Simulation summary

r²SCAN predicts that Hf2TiZn5 (I4/mmm) has a mean Bader basin volume (Hf) of 16.5 Å³, a mean Bader basin volume (Ti) of 11.6 Å³ and a mean Bader basin volume (Zn) of 16.7 Å³.

r2SCAN+rVV10 predicts that CuHgSBr (Pmma) has a mean Bader basin volume (Cu) of 15.3 Å³, a mean Bader basin volume (Hg) of 23.7 Å³, a mean Bader basin volume (S) of 23.2 Å³ and a mean Bader basin volume (Br) of 31.7 Å³.

r2SCAN+rVV10 gives Br5Cs2GeK (Cmc21, No. 36) a mean Bader basin volume (Cs) of 38.6 Å³, a mean Bader basin volume (K) of 23.1 Å³, a mean Bader basin volume (Ge) of 20.4 Å³ and a mean Bader basin volume (Br) of 41.7 Å³.

r²SCAN gives Al5La2Zn3 (P-4m2, No. 115) a mean Bader basin volume (La) of 23.4 Å³, a mean Bader basin volume (Zn) of 21.1 Å³ and a mean Bader basin volume (Al) of 18.3 Å³.

r²SCAN predicts that EuGdMg2 (P4/mmm) has a mean Bader basin volume (Eu) of 27.9 Å³, a mean Bader basin volume (Gd) of 30.1 Å³ and a mean Bader basin volume (Mg) of 31.5 Å³.

r2SCAN+U gives BaCoLaO6Ta (Cm, No. 8) a mean Bader basin volume (Ba) of 20.7 Å³, a mean Bader basin volume (La) of 18.5 Å³, a mean Bader basin volume (Co) of 9.1 Å³, a mean Bader basin volume (Ta) of 8.8 Å³ and a mean Bader basin volume (O) of 12.6 Å³.

r2SCAN+U gives CMnO3 (Pnma, No. 62) a mean Bader basin volume (Mn) of 10.1 Å³, a mean Bader basin volume (C) of 2.9 Å³ and a mean Bader basin volume (O) of 13.4 Å³.

r²SCAN gives O8Sb3Ta (P1, No. 1) a mean Bader basin volume (Ta) of 9.0 Å³, a mean Bader basin volume (Sb) of 15.1 Å³ and a mean Bader basin volume (O) of 13.2 Å³.

r2SCAN+U predicts that cuprosklodowskite (CuU2Si2O10(OH)2·6H2O) has a mean Bader basin volume (Cu) of 9.7 Å³, a mean Bader basin volume (U) of 14.2 Å³, a mean Bader basin volume (H) of 1.8 Å³, a mean Bader basin volume (Si) of 2.9 Å³ and a mean Bader basin volume (O) of 17.2 Å³.

r²SCAN predicts that Ir5P2Y2 (P4/mmm, No. 123) has a mean Bader basin volume (Y) of 12.7 Å³, a mean Bader basin volume (Ir) of 18.6 Å³ and a mean Bader basin volume (P) of 13.4 Å³.

r²SCAN predicts that Ag2Ga3 (C2/c) has a mean Bader basin volume (Ag) of 19.6 Å³ and a mean Bader basin volume (Ga) of 17.6 Å³.

r²SCAN predicts that AlOSc2Zr (P4/mmm, No. 123) has a mean Bader basin volume (Sc) of 12.2 Å³, a mean Bader basin volume (Zr) of 18.8 Å³, a mean Bader basin volume (Al) of 30.3 Å³ and a mean Bader basin volume (O) of 11.0 Å³.

r²SCAN predicts that MnNb6W (I4/mmm, No. 139) has a mean Bader basin volume (Nb) of 16.8 Å³, a mean Bader basin volume (W) of 21.0 Å³ and a mean Bader basin volume (Mn) of 14.7 Å³.

r²SCAN gives LaMg5Ni2 (Immm) a mean Bader basin volume (La) of 25.8 Å³, a mean Bader basin volume (Mg) of 10.7 Å³ and a mean Bader basin volume (Ni) of 43.1 Å³.

r²SCAN predicts that P12Rh2Ti (C2/c, No. 15) has a mean Bader basin volume (Ti) of 10.3 Å³, a mean Bader basin volume (Rh) of 15.1 Å³ and a mean Bader basin volume (P) of 16.4 Å³.

r2SCAN+rVV10 predicts that PtS6V2 (C2/m, No. 12) has a mean Bader basin volume (Pt) of 18.0 Å³, a mean Bader basin volume (V) of 8.3 Å³ and a mean Bader basin volume (S) of 20.6 Å³.

r2SCAN+rVV10 predicts that CrV3S8 (P-6m2) has a mean Bader basin volume (Cr) of 8.9 Å³, a mean Bader basin volume (V) of 8.7 Å³ and a mean Bader basin volume (S) of 21.5 Å³.

r2SCAN+rVV10 gives C16H10F4O2S2 (C2/c, No. 15) a mean Bader basin volume (C) of 9.1 Å³, a mean Bader basin volume (H) of 6.0 Å³, a mean Bader basin volume (O) of 18.8 Å³, a mean Bader basin volume (S) of 25.6 Å³ and a mean Bader basin volume (F) of 15.8 Å³.

r²SCAN predicts that Zr6TaRh5 (Immm) has a mean Bader basin volume (Zr) of 14.0 Å³, a mean Bader basin volume (Ta) of 21.4 Å³ and a mean Bader basin volume (Rh) of 22.0 Å³.

r²SCAN predicts that gamma-B3BiO6 has a mean Bader basin volume (Bi) of 17.8 Å³, a mean Bader basin volume (B) of 1.1 Å³ and a mean Bader basin volume (O) of 11.6 Å³.

r2SCAN+rVV10 gives C6H20N6O8Pt (P-1, No. 2) a mean Bader basin volume (Pt) of 20.1 Å³, a mean Bader basin volume (C) of 9.3 Å³, a mean Bader basin volume (O) of 16.0 Å³, a mean Bader basin volume (N) of 10.2 Å³ and a mean Bader basin volume (H) of 4.7 Å³.

r²SCAN predicts that AgF6NaPb (P42nm, No. 102) has a mean Bader basin volume (Na) of 8.5 Å³, a mean Bader basin volume (Ag) of 20.0 Å³, a mean Bader basin volume (Pb) of 13.4 Å³ and a mean Bader basin volume (F) of 16.8 Å³.

r²SCAN gives WMnPt14 (P4/mmm) a mean Bader basin volume (W) of 12.2 Å³, a mean Bader basin volume (Mn) of 9.4 Å³ and a mean Bader basin volume (Pt) of 15.8 Å³.

r2SCAN+U gives Ce4ThO9 (I-4) a mean Bader basin volume (Ce) of 17.0 Å³, a mean Bader basin volume (Th) of 17.4 Å³ and a mean Bader basin volume (O) of 14.2 Å³.